DFT results

Cs2O2 [Immm], Cl on O's site; r2SCAN+rVV10 with HSE06 band edges; acceptor level (−/0) above E<sub>v</sub> 1.30 eV; acceptor level (−/0) below E<sub>c</sub> 1.93 eV
VTc(110)/Zn<sub>2</sub>SnO<sub>4</sub>(010) [spinel (110)]; r2SCAN+rVV10 (remark: this method failed a lab check: work of separation); ideal work of separation (W<sub>sep</sub>) 3.64 J/m²
monoclinic MgZn<sub>7</sub>S<sub>4</sub>O<sub>4</sub> [#8]; DFT-PBEsol (remark: doubtful); average ε<sub>∞</sub> 5.580; orientationally averaged refractive index in the long-wavelength limit 2.362
orthorhombic ScTaPt<sub>2</sub>Sn<sub>2</sub> [#31]; r2SCAN shifted to the HSE06 gap; theoretical onset–gap separation (E<sub>onset</sub> − E<sub>gap</sub>) 0.79 eV; absorption threshold for vertical transitions at α = 10 μm⁻¹ 2.06 eV; 589 nm absorption coefficient due to k-conserving transitions 14 per μm; ideal PCE at 0.5 μm absorber thickness (direct transitions only) 14.4 %
trigonal Nb<sub>2</sub>W<sub>2</sub>CN<sub>3</sub> [#156]; optPBE-vdW; theoretical band gap 0.00 eV
tetragonal AgZn<sub>2</sub>AlTe<sub>4</sub> [#121], free carriers (electrons); r2SCAN with spin–orbit coupling; Seebeck coefficient α for a doping density of 1e+18/cm³ at room temperature -238 μV/K; Seebeck coefficient α for a doping density of 1e+19/cm³ at room temperature -86 μV/K; Seebeck coefficient α for a doping density of 1e+20/cm³ at room temperature -55 μV/K
triclinic Mn<sub>6</sub>Ga<sub>29</sub> [#2]; DFT-r2SCAN; elastic shear modulus 51.9 GPa; Young's modulus 127 GPa; Poisson's coefficient ν 0.23; ρ 6.70 g/cm³; bulk modulus of elasticity 77.1 GPa; universal anisotropy factor A<sub>U</sub> 0.08
monoclinic Ti<sub>4</sub>VS<sub>8</sub> [#12]; DFT-r2SCAN; Ti 3d partial density of states at the Fermi level per eV per Ti atom 0.98; V 3d partial density of states at the Fermi level per eV per V atom 0.43; S 3p partial density of states at the Fermi level per eV per S atom 0.086
orthorhombic NiCuZn [#44]; DFT-r2SCAN; Drude plasma energy ħΩ_p 6.58 eV; rms Fermi velocity ⟨v_F²⟩^(1/2) 7.14 ×10⁵ m/s; bulk resistivity × electron mean free path 8.31 ×10⁻¹⁶ Ω m²; smallest intraband plasma frequency 5.69 eV; ω<sub>p</sub>,max 7.22 eV; figure of merit ρλ along the optimal transport axis 7.38 ×10⁻¹⁶ Ω m²
monoclinic C<sub>10</sub>H<sub>18</sub>N<sub>2</sub>O<sub>6</sub> [#4]; r2SCAN+rVV10 shifted to the HSE06 gap; absorption threshold for vertical transitions at α = 1 μm⁻¹ 4.87 eV; theoretical onset–gap separation (E<sub>onset</sub> − E<sub>gap</sub>) 0.53 eV; absorption threshold for vertical transitions at α = 10 μm⁻¹ 5.35 eV; 589 nm absorption coefficient due to k-conserving transitions 0.00 per μm; ideal PCE at 0.5 μm absorber thickness (direct transitions only) 0.0 %
Fm-3m Pt(111) on R-3m Ca2PI(0001); r2SCAN+rVV10 with HSE06 band edges (remark: this method failed a lab check: a barrier's change between two metals on one substrate); n-type barrier height 1.76 eV; p-type barrier height 0.567 eV
triclinic C<sub>18</sub>H<sub>32</sub>MnN<sub>2</sub>O<sub>8</sub>P<sub>2</sub> [#2]; r2SCAN+rVV10; hole effective density of states (Nv) at room temperature 7.2e+20 cm⁻³; VB1–VB2 splitting in the spin channel of the VBM 0.33 eV; E<sub>VBM</sub> − E<sub>VBM</sub>(opposite spin) 2.48 eV